We ran DFT-PBEsol on LiNbCoAl in F-43m, No. 216 and found that its calculated energy gap is 0.48 eV. When CaZrTi2O7 in C2 is calculated with r2SCAN + spin-orbit coupling, the electronic band gap at the r2SCAN+SOC level is 4.18 eV. We ran DFT (r2SCAN) on ZnNi2O3(O2) in C2/m, No. 12 and found that its bulk modulus B0 is 97 GPa. When Ta12MoO33 in C2 is calculated with hybrid DFT (HSE06), the calculated direct gap Eg^dir is 4.11 eV, the calculated band gap with SOC is 3.72 eV and the calculated direct band gap with SOC is 4.10 eV. When Ca3CdO in Pm-3m, No. 221 is calculated with PET-OMat-S (machine-learned potential), the V/N is 23.7 Å3/atom. We ran DFT (r2SCAN) on La2ScAgO in P4/mmm, No. 123 and found that its real part of the dielectric function at 633 nm is -5.6 and its imaginary permittivity ε″ at 633 nm is 21. We ran hybrid DFT (HSE06) on Ca2HfSe4 in I4/mmm and found that its ρ is 4.895 g/cm3, its average nearest-neighbor distance ⟨dNN⟩ is 2.638 angstrom, its a-axis length is 5.107 angstrom, its c is 14.95 angstrom and its mean Ca-site bond distance (CN = 9) is 3.394 angstrom. We ran DFT (r2SCAN) on Ti4ZnInO2 in P-6m2, No. 187 (under biaxial strain of +1.2% in the (10-10) plane) and found that its lowest Γ-point phonon frequency excluding acoustic modes (imaginary reported as negative) is 69.70 cm⁻¹. We ran hybrid DFT (HSE06) on TiTa2Se2S4 in P3m1, No. 156 and found that its calculated energy gap is 0.00 eV. We ran mBEEF on Sr2CdH6 in P-3m1, No. 164 and found that its formation enthalpy is -0.31 eV per atom. When CuMnNiGeO6 in R3, No. 146 is calculated with DFT (r2SCAN) (remark: not the ground state; doubtful), the magnetic moment is 0.60 μ_B/atom. We ran DFT (r2SCAN) on Cu2HgTiSe4 in P-42m, No. 111 and found that its ρ is 5.71 g/cm3, its energy above the convex hull of competing phases is -21 meV per atom and its E_coh per atom is 3.54 eV per atom. When PdO2 in P-3m1, No. 164 is calculated with r2SCAN+rVV10 and r2SCAN, the Fröhlich polaron constant α of conduction electrons is 0.279, the binding energy of the electron polaron is 22 meV, the electron polaron effective mass is 0.83 mₑ, the dimensionless Fröhlich hole–phonon coupling constant is 0.519, the hole polaron binding energy is 40 meV and the m_pol (holes) is 2.8 mₑ. When La2RuAg in Amm2 is calculated with DFT (r2SCAN), the V/N is 26.3 Å3/atom. When RbNbCl6 in R-3 is calculated with r2SCAN + spin-orbit coupling, the electronic band gap at the r2SCAN+SOC level is 2.50 eV. We ran r2SCAN+DMFT at 600 K with a fixed double counting, paramagnetic on Na2Ti5Se8 in Cm, No. 8 (double counting: fixed, bands: r2scan, kelvin: 600) and found that its DMFT spectral gap in the paramagnetic state is 0.0 eV, its largest persistent on-site moment along one axis in the paramagnetic DMFT solution is 1.39 μ_B and its largest single-axis instantaneous local moment from dynamical mean-field theory is 1.86 μ_B.